Calculated properties

formula & space group & case & method & electronic heat capacity coefficient γ [mJ/(mol K²)] \\
\hline
Zr2Fe2Al & C2/m & - & PBEsol+DMFT & 14.210 \\
Fe6C3N2 & R-3m & at 6 GPa & PBEsol+DMFT & 39.94 \\